First-principles data

HSE06+BSE predicts that KSnAlF₆ (space group #1) has a binding energy of the lowest direct exciton of 1.394 eV, an energy of the lowest bright exciton of 4.745 eV and a refractive index at 589 nm with excitons of 1.746.

r2SCAN + SOC predicts that conduction-band electrons in GaAl₂As₃ (space group #9) has a Seebeck coefficient at 300 K (doping 1e+18 per cm³) of -480 μV/K, a Seebeck coefficient at 300 K (doping 1e+19 per cm³) of -285 μV/K, a Seebeck coefficient at 300 K (doping 1e+20 per cm³) of -116 μV/K and a Seebeck coefficient at 300 K (doping 1e+21 per cm³) of -49 μV/K.